Calculated properties

| compound | symmetry | case | method | remark | result |
|---|---|---|---|---|---|
| Zr-Co-Rh compound ZrCo3Rh4 | P4/mmm, No. 123 | - | DFT-r2SCAN | - | modulus of elasticity in shear 87 GPa; Young's modulus 228 GPa |
| CaMgSe2 (calcium magnesium selenide) | R-3m, No. 166 | native magnesium interstitial (Mg_i) | r2SCAN with HSE06 band edges | further charges may be stable | transition level ε(2+/+) measured from the VBM 2.53 eV; transition level ε(2+/+) measured down from the CBM 0.84 eV; transition level ε(+/0) measured from the VBM 3.27 eV; transition level ε(+/0) measured down from the CBM 0.09 eV |
| Cu2MnCr3O8 (copper manganese chromium oxide) | R-3m, No. 166 | - | r2SCAN+U | - | saturation magnetization 0.89 T; Fermi-level spin polarization 100 % |
| Te2As2S | R-3m | - | r2SCAN+rVV10 | doubtful: it includes the strain energy of another functional's geometry | ΔE_f -0.05 eV per atom |